First-principles data

lead iron tantalate (P4/mmm) by r²SCAN (remark: not the ground state) => optical reflectance for 589 nm light 22.73 %, real refractive index (589 nm) 2.821, extinction coefficient k at 589 nm 0.043, real refractive index (193 nm) 2.048, extinction coefficient k at 193 nm 1.919
Cr2CN (P-6m2), 1 + 1 superlattice by r2SCAN-L => optical reflectance for 589 nm light 63.82 %, real refractive index (589 nm) 3.616, extinction coefficient k at 589 nm 4.321, real refractive index (193 nm) 2.057, extinction coefficient k at 193 nm 2.727
lanthanum yttrium aluminum oxide (LaYAl₂O₆) (P4/mmm), (2+2) SL by G0W0+BSE => optical reflectance for 589 nm light 13.14 %, real refractive index (589 nm) 2.138
La2CoNiCu2Si4 (P4mm) by r²SCAN => optical reflectance for 589 nm light 47.34 %, real refractive index (589 nm) 2.452, extinction coefficient k at 589 nm 2.590, real refractive index (193 nm) 1.797, extinction coefficient k at 193 nm 2.102
purple plague (AuAl₂) (Fm-3m), under +4.5% shear between [001] and [110] by GGA-PBEsol => optical reflectance for 589 nm light 24.87 %, real refractive index (589 nm) 2.093, extinction coefficient k at 589 nm 1.256, real refractive index (193 nm) 0.709, extinction coefficient k at 193 nm 1.996
InCu₂BSe₄ (Aem2) by GGA-PBEsol (remark: doubtful: it relaxed to a cell whose proportions differ from the given one's by over 8%) => optical reflectance for 589 nm light 30.56 %, real refractive index (589 nm) 3.027, extinction coefficient k at 589 nm 1.105, real refractive index (193 nm) 1.876, extinction coefficient k at 193 nm 2.045
indium aluminum antimonide (In₂AlSb₃) (Cmcm) by HLE17 => optical reflectance for 589 nm light 71.86 %, real refractive index (589 nm) 2.836, extinction coefficient k at 589 nm 5.060, real refractive index (193 nm) 0.706, extinction coefficient k at 193 nm 2.272
cadmium mercury magnesium selenide (CdHg₃MgSe₅) (Imm2), external pressure of 1.5 GPa by GGA-PBEsol => optical reflectance for 589 nm light 31.87 %, real refractive index (589 nm) 3.320, real refractive index (193 nm) 2.188, extinction coefficient k at 193 nm 1.675
platinum carbide (Pt₃C) (P6₃22) by r²SCAN => optical reflectance for 589 nm light 48.66 %, extinction coefficient k at 193 nm 1.982
strontium platinum germanide (SrPtGe) (P2₁3) by rMGGAC => optical reflectance for 589 nm light 49.38 %, real refractive index (589 nm) 3.014, extinction coefficient k at 589 nm 2.776, real refractive index (193 nm) 1.431, extinction coefficient k at 193 nm 1.395
Ni₃IrSiGe (P-6m2) by r²SCAN => optical reflectance for 589 nm light 50.85 %, real refractive index (589 nm) 2.666, extinction coefficient k at 589 nm 2.873, real refractive index (193 nm) 2.195, extinction coefficient k at 193 nm 2.100
TaMnNi₅Rh intermetallic (Pmmm), -1.6% strain applied along the [010] axis by r²SCAN => optical reflectance for 589 nm light 63.47 %, real refractive index (589 nm) 4.702, extinction coefficient k at 589 nm 4.356, real refractive index (193 nm) 1.168, extinction coefficient k at 193 nm 2.219
silver copper fluoride (AgCuF₆) (P312), under +3.6% shear between [1-100] and [0001] by r²SCAN => optical reflectance for 589 nm light 39.26 %, real refractive index (589 nm) 1.785, extinction coefficient k at 589 nm 2.000, real refractive index (193 nm) 0.781, extinction coefficient k at 193 nm 0.195
zirconium cobalt germanide (ZrCoGe₂) (P4/nmm) by GGA-PBEsol => optical reflectance for 589 nm light 54.26 %, real refractive index (589 nm) 2.858, extinction coefficient k at 589 nm 3.180, real refractive index (193 nm) 1.626, extinction coefficient k at 193 nm 2.421
post-perovskite magnesium metasilicate, external pressure of 3 GPa by r²SCAN => optical reflectance for 589 nm light 7.566 %, real refractive index (589 nm) 1.759, extinction coefficient k at 589 nm 0.000, real refractive index (193 nm) 1.969, extinction coefficient k at 193 nm 0.043 [lab value: MgSiO3 (enstatite) at ambient pressure: refractive index 1.65 (approximate average index)]
TiCo₅Pt₄ intermetallic (P4/mmm) by TM => optical reflectance for 589 nm light 62.40 %, real refractive index (589 nm) 2.838, extinction coefficient k at 589 nm 3.933, real refractive index (193 nm) 1.289, extinction coefficient k at 193 nm 1.907
silver aluminum disulfide (Amm2), using the AgAlSe₂ cell parameters by HSE (remark: doubtful: a control may not isolate what it is meant to, or may not be quite as described) => optical reflectance for 589 nm light 18.52 %, real refractive index (589 nm) 2.502, extinction coefficient k at 589 nm 0.135, real refractive index (193 nm) 2.322, extinction coefficient k at 193 nm 1.290 [lab value: unstrained AgAlS2 (chalcopyrite, I-42d): refractive index 2.3]
ruthenium palladium silicide (RuPdSi) (P4/nmm) by r²SCAN => optical reflectance for 589 nm light 43.28 %, real refractive index (589 nm) 3.045, extinction coefficient k at 589 nm 2.261, real refractive index (193 nm) 1.463, extinction coefficient k at 193 nm 1.893